First-principles data

With r2SCAN+U, we obtain for AgCuFe2O4 (P-6m2, no. 187) (at T = 300 K) a κ_ph ∥ a of 16 W m-1 K-1, a b-direction phonon thermal conductivity k_ph of 16 W m-1 K-1 and a c-axis lattice thermal conductivity of 26 W m-1 K-1. With DFT-r2SCAN, we obtain for the Ca2In–AlGaN2 (0001) interface an interface energy E_int of 0.38 J/m2. Calculations on MgIrRuCoC (Pmmm, no. 47) with RPA@r2SCAN yield a ΔH_f of 0.00 eV/atom. Calculations on BaLaKS3 (Cmcm, no. 63) with MACE-MPA-0 (machine-learned potential) (remark: doubtful: the cell's symmetry or starting geometry may have kept it from a lower structure) yield a ΔH_f of -1.72 eV/atom. With DFT-HSE06, we obtain for a Mo dopant on a Zr site (Mo_Zr) in amorphous O0.6667Zr0.3333 (average over sites) (remark: this method missed its lab check; a learned potential made the glass) an unrelaxed charge transition level from E_VBM, 0 → +1 in the 0 geometry of 1.83 eV, a vertical transition level (0 → +1), depth below the conduction band minimum of 3.38 eV, an unrelaxed charge transition level from E_VBM, 0 → -1 in the 0 geometry of 4.82 eV, a vertical transition level (0 → -1), depth below the conduction band minimum of 0.43 eV, an unrelaxed charge transition level from E_VBM, -1 → 0 in the -1 geometry of 2.51 eV and a vertical transition level (-1 → 0), depth below the conduction band minimum of 2.70 eV. Calculations on Cu3Se2 (R32) (+1.2% biaxial strain in the (0001) plane) with HSE12s yield an electronic DOS in a window of about ±0.2 eV centered on the Fermi energy of 0.578 states/eV per atom. With DFT-r2SCAN, we obtain for amorphous HfSiO4 covered by Mo3Al (remark: a learned potential made the glass; this method failed a lab check: effective work function on HfO₂) an effective work function (EWF) of 3.997 eV. With r2SCAN+rVV10, we obtain for gibbsite Al(OH)3 (P21/c) an E above hull of 12 meV/atom, a cohesive energy (E_coh) of 4.67 eV/atom and a mass density of 2.51 g/cm³. Measurements on it find a cohesive energy of 716.42 kcal/mol (enthalpy of atomisation at 298.15 K) and a density of 2.441 g/cm³ (gibbsite, at STP). Calculations on C12H8F3N3O (P-1) with r2SCAN+rVV10 yield an average volume per atom of 9.5 Å3/atom. With r2SCAN+D3(BJ), we obtain for a neutral vacant S site (Va_S) (site 3 of 7) in Hf3ZrS7Se (P3m1, no. 156) (36-site supercell) (remark: doubtful: the moment doesn't fit the electron count, so bands are partly filled on this k-mesh) a total magnetic moment per cell of 1.809 μ_B and a largest atomic spin magnetic moment of 0.304 μ_B. Calculations on Re2SeS3 (P-1, no. 2) with r2SCAN+rVV10 yield a K/G of 1.54, a compressional wave velocity of 3.66 km s⁻¹, a transverse elastic wave velocity v_t of 2.16 km s⁻¹, an average sound velocity of 2.39 km s⁻¹, a Debye temperature T_D of 266 K and a minimum lattice thermal conductivity κ_min of 0.62 W m-1 K-1. With DFT-PBEsol, we obtain for B1 barium sulfide (+2.4% (111) biaxial strain) a static ε_r of 15.5. In experiments on unstrained BaS (Fm-3m), the static permittivity is 11.3. With DFT-PBEsol, we obtain for NdRe4Si2 (Pnnm, no. 58) a Tc for a Coulomb pseudopotential of 0.10 with 4f moments neglected of 1.4 K and a Tc for a Coulomb pseudopotential of 0.16 with 4f moments neglected of 0.36 K. With r2SCAN+U, we obtain for BiMnO(PO4) (P-1, no. 2) (at T = 600 K) a lattice contribution to the thermal conductivity of 1.6 W m-1 K-1, a phonon thermal conductivity of the isotopically pure crystal of 1.6 W m-1 K-1, a phonon thermal conductivity for a grain size of 100 nm of 1.4 W m-1 K-1, a lattice thermal diffusivity (D_lat) of 0.57 mm²/s, an isochoric heat capacity Cv of 2.82 MJ/(m³ K) and an anharmonic phonon line width in % of frequency (heat-capacity-weighted average) of 5.8. With r2SCAN+rVV10, we obtain for C10H8Cl2O3 (Cc, no. 9) a number of 3p electrons per chlorine atom in filled states of 5.1 and a barycentre of the filled part of the Cl 3p band referenced to the valence band edge E_v of -3.30 eV. Calculations on HgZnAs2P2 (P21/c, no. 14) with the study of doping limits (r2SCAN, against HSE06's band edges) yield a p-type Fermi-level pinning energy above the valence-band maximum of -0.36 eV. With DFT-r2SCAN, we obtain for LaY3Ag4 (P4/mmm, no. 123) an electric field gradient (EFG) V_zz at lanthanum nuclei of -7.60 ×10²¹ V/m², an EFG asymmetry (La) of 0.00, a magnitude of C_Q(La) of 37.9 MHz and a highest-frequency La NQR line of 8.12 MHz. Calculations on RbLaS2 (R-3m, no. 166) (at T = 600 K) with r2SCAN+rVV10 yield a cutoff frequency for 50% of the phonon heat transport in 100 nm grains of 56 cm⁻¹ and a cutoff frequency for 90% of the phonon heat transport in 100 nm grains of 115 cm⁻¹. With DFT-r2SCAN, we obtain for Y2Co2Ga (Immm) a ΔH_f of -0.32 eV/atom. With evGW0@r2SCAN, we obtain for AuGeAs (R3m) (on the lattice of AuSiAs) a calculated E_g (direct) of 1.914 eV. Calculations on Ag3BiSe2S2 (C2) with r2SCAN+rVV10 yield an average volume per atom of 24.9 Å3/atom. Calculations on LaIr2B2N (I4/mmm, no. 139) with DFT-r2SCAN yield a σ_abs/V for a small spherical nanoparticle in water at λ = 400–700 nm of 11 μm²/μm³ and a σ_abs/V for a small spherical nanoparticle in water at λ = 700–1350 nm of 6.2 μm²/μm³. With r2SCAN+U+rVV10, we obtain for Mn2GeCl6 (C2/m, no. 12) a hole mass 18° off the ab-plane normal of 1.7 mₑ, an effective hole mass parallel to b of 3.1 mₑ and a hole band mass in a direction inclined at 18° to [100] of 25 mₑ. Calculations on SrMg4In (Pmma, no. 51) with DFT-r2SCAN yield an avg. Bader charge (Sr) of 1.25 e, an avg. Bader charge (Mg) of 0.58 e and an avg. Bader charge (In) of -3.58 e.